Task: estimate the r²SCAN with HSE06 band edges result for a Li-for-Zn substitution in As₄BeGe₂Zn (I4̄).
Answer: acceptor level (0/1-) above E_v 0.03 eV and acceptor level (0/1-) below E_c 1.28 eV

Q: What does r2SCAN meta-GGA give for C₁₂H₁₁NO₃S₂ (P2₁)?
A: The E_g (r2SCAN, no SOC) is 3.27 eV.

Task: estimate the r2SCAN meta-GGA result for the niobium aluminum boride Nb₃AlB₈ (P6/mmm).
Answer: interband part of Im ε(ω) at a photon energy of 3 eV 14 and interband part of Im ε(ω) at a photon energy of 5 eV 9.3

Q: What does rVV10 give for GaAl3N3As (P3m1) (remark: without LO-TO splitting)?
A: The ω_max(Γ) is 758 cm^-1.

Q: What does r²SCAN+U give for Sr7CrTa4V4O24 (P-42m)?
A: The formation energy from the elements is -3.13 eV/atom.

Q: What does r2SCAN meta-GGA give for the (001) surface of Ca5Zn3 (I4/mcm) (ending in 2 Ca over CaZn2)?
A: The E_vac − E_F is 2.81 eV.

Task: estimate the vdW-DF3-opt1 result for a neutral Au antisite on the Ti site (8-fold site) in AlAu₂InPd₂Ti₂ (P4̄m2) (32-atom cell, from the pure elements) (remark: doubtful: it includes the strain energy of another functional's geometry).
Answer: energy of formation 1.40 eV

Q: What does r²SCAN+rVV10 give for Ag₂MgSe₄Si (I4̄2m)?
A: The calculated minimum direct band gap is 1.27 eV.

Q: What does r2SCAN meta-GGA give for intermetallic FeRh₄Al₃ (P4/mmm)?
A: The B_0 is 216 GPa.

Task: estimate the r²SCAN + SOC result for Ba₂PSbSn (P2₁/m) (remark: The undoped crystal's own electrons and holes change the coefficient by 10 μV/K or more up to 10¹⁹ per cm³ at 300 K, up to 10²⁰ at 600 K and up to 10²⁰ at 900 K, and the second set's often at heavier doping and lower temperature too. Those values, of which some even have their sign reversed, hang on the gap, and on giving electrons and holes the same relaxation time. r2SCAN usually makes a gap too narrow. HSE06 gives these bands a gap of 0.23 eV).
Answer: Seebeck coefficient S of the undoped material in its most conductive direction at room temperature -150 μV/K, Seebeck coefficient S of the undoped material in its most conductive direction at 600 K -126 μV/K, Seebeck coefficient S of the undoped material in its most conductive direction at 900 K -127 μV/K, thermoelectric power of the undoped crystal along its second-best conducting axis at room temperature 24 μV/K, thermoelectric power of the undoped crystal along its second-best conducting axis at 600 K 43 μV/K and thermoelectric power of the undoped crystal along its second-best conducting axis at 900 K 46 μV/K

Task: estimate the r²SCAN+rVV10 with HSE06 band edges result for an antimony selenide (100)/rhombohedral barium titanate (112̄0) heterostructure.
Answer: hole barrier from Sb₂Se₃ into BaTiO₃ 1.54 eV and electron barrier from BaTiO₃ into Sb₂Se₃ -0.79 eV

Q: What does r2SCAN meta-GGA give for CHf₂N (R3̄m)?
A: The B_0 is 264 GPa.